DFT results

Calculations on K2B12F12·4H2O (P-1) with r2SCAN+SOC yield a VB spin splitting of 0.00 meV, a valence-band spin-splitting coefficient α of 0.00 eV Å, a conduction-band spin splitting of 0.00 meV and a spin-splitting coefficient αCB of 0.00 eV Å.